DFT results

We ran PBEsol on CaF2-type nickel disilicide and found that its cell volume (Z = 4) is 156.6 Å³ and its volume per atom is 13.05 Å³.
When LaY4Ta2O12 [Cm] is calculated with r²SCAN+D3(BJ)-ATM, the cell volume is 521.9 Å³ and the number of atoms in the cell is 38.
We ran r²SCAN on zinc-blende cadmium sulfide and found that its cell volume is 202.4 Å³ and its number of formula units Z is 4.
When Ga1 La2 O6 Sc1 [Fm-3m, #225] is calculated with PBE, the cell volume (Z = 4) is 508.8 Å³.
When Ir1 Si1 V2 [Immm, #71] is calculated with r²SCAN, the cell volume (8 atoms) is 102.7 Å³ and the volume per atom is 12.84 Å³.
When Co1 P2 Pd1 Sr1 [Cmme, #67] is calculated with r²SCAN, the cell volume (Z = 4) is 358.0 Å³ and the volume per atom is 17.90 Å³.
When B2 Be1 Cu1 Mo1 [I-4m2, #119] is calculated with r²SCAN, the cell volume is 89.40 Å³, the number of formula units Z is 2 and the volume per atom is 8.940 Å³.
We ran r²SCAN on RbBrCl2 [I4/mcm] and found that its cell volume is 535.0 Å³ and its number of atoms in the cell is 16.
When MgAg3B [P63/mmc] is calculated with optB86b-vdW, the cell volume (Z = 2) is 155.8 Å³ and the volume per atom is 15.58 Å³.
When O1 S1 Zr6 [R-3, #148] is calculated with r²SCAN, the cell volume (hexagonal axes, 24 atoms) is 477.1 Å³.
When Sr2Pt4BiAs3 [P-4m2] is calculated with r²SCAN, the cell volume (Z = 1) is 213.5 Å³.
We ran PET-OMat-S (machine-learned potential) on Si2 Ti1 Zr1 [P21/m, #11] and found that its cell volume (8 atoms) is 131.4 Å³.
When triiron silicide (Fe3Si) [Pm-3m, #221] is calculated with r²SCAN, the cell volume (Z = 1) is 46.52 Å³.
When CrCo2 [Cmcm] is calculated with r²SCAN, the cell volume is 132.8 Å³, the number of formula units Z is 4 and the volume per atom is 11.07 Å³.
We ran r²SCAN on Ac1 O6 Pt1 Pu1 [P-31c, #163] and found that its cell volume (Z = 2) is 278.5 Å³.
We ran MACE-MPA-0 (machine-learned potential) on Au4 Mo1 [R-3m, #166] and found that its cell volume (hexagonal axes) is 261.4 Å³, its number of atoms in the cell is 15 and its volume per atom is 17.42 Å³.
When O6 Si1 Sn1 Zn2 [R3, #146] is calculated with PBEsol, the cell volume (hexagonal axes) is 304.5 Å³ and the number of formula units Z is 3.
When LaPdAuSn2 [P4/nmm] is calculated with PBEsol, the cell volume (Z = 2) is 228.3 Å³.
We ran r²SCAN on Mn1 O16 Ti7 [P21/m, #11] and found that its cell volume is 539.0 Å³, its number of formula units Z is 2 and its volume per atom is 11.23 Å³.
We ran PBEsol on Ba3 O9 Sn2 Ti1 [P4/mmm, #123] and found that its cell volume (Z = 1) is 203.4 Å³.
We ran PBEsol on ScAlN2 [C2/m] and found that its cell volume is 157.2 Å³ and its number of formula units Z is 4.
When Fe1 La1 O5 Sn1 [P21/c, #14] is calculated with r²SCAN+U+rVV10, the cell volume is 470.4 Å³, the number of atoms in the cell is 32 and the volume per atom is 14.70 Å³.
We ran PBEsol on Nb2 Ru3 Y1 [P4/mmm, #123] and found that its cell volume is 100.5 Å³ and its number of atoms in the cell is 6.
When As4 Ba5 [Cmce, #64] is calculated with r²SCAN+rVV10, the cell volume is 1241 Å³ and the number of formula units Z is 4.
We ran r²SCAN on Ge1 Mg3 O5 [P4/nmm, #129] and found that its cell volume (Z = 2) is 199.1 Å³ and its volume per atom is 11.06 Å³.
When Si12 Ti1 V4 Zr1 [P2, #3] is calculated with PBEsol, the cell volume is 239.8 Å³ and the number of formula units Z is 1.
We ran PBEsol on C1 Si7 [P3m1, #156] and found that its cell volume is 139.5 Å³, its number of formula units Z is 1 and its volume per atom is 17.44 Å³.
When Hf1 Mo1 N3 Zr1 [P-6m2, #187] is calculated with PBEsol, the cell volume is 131.4 Å³ and the number of formula units Z is 2.
We ran HISS+SOC on Ag2 Cu1 Sn1 [P4/mmm, #123] and found that its cell volume is 70.62 Å³, its number of formula units Z is 1 and its volume per atom is 17.66 Å³.
We ran SCAN+rVV10 on Ga3 O6 Sc1 [P-6m2, #187] and found that its cell volume (Z = 1) is 108.5 Å³.
When MnCu4Zn7 [P-1] is calculated with r²SCAN, the cell volume (12 atoms) is 156.2 Å³.
When In2 Mg6 Pt1 [P-62m, #189] is calculated with r²SCAN, the cell volume (9 atoms) is 190.1 Å³.